Calculated properties

When Ta2GaC (R-3m) is calculated with r²SCAN, the resistivity from phonons at 300 K (in the basal plane) is 30.53 μΩ cm, the resistivity from phonons at 300 K (along c) is 35.69 μΩ cm, the electron-phonon coupling constant λ is 0.851 and the electrons' mean free path at 300 K is 3.857 nm.
When rhombohedral Fe9La2Zr (#166) is calculated with r²SCAN, the bulk modulus is 105 GPa.
We ran r2SCAN+rVV10 on monoclinic AcPuS4Tl2 (#10) and found that its site moments (Pu) is 4.75 μB.
We ran r²SCAN on tetragonal Bi2ClDyO4 (#123) and found that its electron density of states mass is 0.30 m_e, its effective density of conduction states at 300 K is 4.1e+18 per cm³, its distance to the next conduction band is 2.29 eV, its hole mass is 1.1 m_e, its hole density of states mass is 2.0 m_e and its effective density of valence states at 300 K is 7.2e+19 per cm³.